Computed values

[r2SCAN+rVV10] Cs2KThAt6 in P4/mmm, no. 123: ΔE_f = -1.2 eV per atom
[r2SCAN+D4] Na4AuIBrCl in P2/m: ΔE_f = -1.4 eV per atom
[r2SCAN+rVV10] CoC4 in Pmmm, no. 47: ΔE_f = 0.6 eV per atom
[MACE-MPA-0 (machine-learned potential)] WReS4 in P-1, sheet, 1 layer (remark: doubtful: it includes the strain energy of another functional's geometry): ΔE_f = -0.6 eV per atom
[r2SCAN meta-GGA] Ti3InAl2 in P4/mmm, no. 123: ΔE_f = -0.4 eV per atom
[r2SCAN meta-GGA] LuCo in I4_1/amd, no. 141: ΔE_f = -0.1 eV per atom
[r2SCAN+rVV10] Sn2GeO6 in Pbcn, no. 60: ΔE_f = -1.9 eV per atom
[r2SCAN+rVV10] ordered Cd0.25Zn0.75Te in P-43m, no. 215: ΔE_f = -0.5 eV per atom
[r2SCAN meta-GGA] Ba2Cu2IrO6 in R-3m, no. 166: ΔE_f = -1.6 eV per atom
[GGA-PBEsol] CaPt3B2 in P6/mmm: ΔE_f = -0.6 eV per atom
[r2SCAN meta-GGA] Sm6WO12 in R-3, no. 148: ΔE_f = -3.5 eV per atom [experimental value: Sm6WO12 (phase not stated): formation enthalpy = -6508.6 kJ/mol]
[r2SCAN+rVV10] Zr2Te5 in C2/m, no. 12: ΔE_f = -0.9 eV per atom
[DFT-LDA] LaTeF in P4/nmm, no. 129: ΔE_f = -2.8 eV per atom
[GGA-PBEsol] HgGeO3 in R-3c, no. 167: ΔE_f = -1.1 eV per atom
[r2SCAN meta-GGA] Li4Cu3O6 in Cm, no. 8: ΔE_f = -1.4 eV per atom
[r2SCAN+rVV10] La4ON2 in R-3m, no. 166: ΔE_f = -1.8 eV per atom
[r2SCAN meta-GGA] BaAg2Ga5 in Immm, no. 71: ΔE_f = -0.2 eV per atom
[r2SCAN meta-GGA] ZnAlSbTe in Pmm2, no. 25: ΔE_f = -0.4 eV per atom
[r2SCAN meta-GGA] Hf2FeB2 in Cmmm, no. 65: ΔE_f = -0.6 eV per atom
[GGA-PBEsol] SrPtWO6 in P312, no. 149: ΔE_f = -1.9 eV per atom
[r2SCAN meta-GGA] Pt8AlSnGe6 in Pm: ΔE_f = -0.5 eV per atom
[r2SCAN meta-GGA] Y2RhIrGe2 in Pmc2_1, no. 26: ΔE_f = -1.0 eV per atom
[DFT-LDA] BaMgF2 in R-3m, no. 166: ΔE_f = -2.8 eV per atom
[MACE-MPA-0 (machine-learned potential)] molybdenum diphosphide (MoP2) in Pa-3, no. 205: ΔE_f = 0.1 eV per atom